Computed values

Crystal	Theory	Binding energy [meV/Å²]	Spacing [Å]	Interface dipole [eV]
WSe2/GaSe bilayer	r2SCAN+rVV10	14.56	3.541	0.009